First-principles data

Calculations on LiAgF2 (lithium silver fluoride) (P63/mmc, #194) with DFT-r2SCAN yield a softest optical mode frequency at q = 0 (negative if unstable) of 45.65 cm⁻¹, a direction-averaged optical dielectric constant of 3.152, a polarization-averaged long-wavelength refractive index of 1.775 and a linear birefringence (e-ray index minus o-ray index) of -0.093.
Calculations on Zn2InSb2 (zinc indium antimonide) (P-3m1, #164) with DFT-PBEsol yield a softest optical mode frequency at q = 0 (negative if unstable) of 38.41 cm⁻¹.
With PET-OMAD-S (machine-learned potential), we obtain for Ag4Al intermetallic (Immm, #71) (external pressure of 10 GPa) a softest optical mode frequency at q = 0 (negative if unstable) of 67.92 cm⁻¹.
Calculations on CuZnHgBTe4 (I-4) with PET-OMAD-S (machine-learned potential) yield a softest optical mode frequency at q = 0 (negative if unstable) of 34.47 cm⁻¹.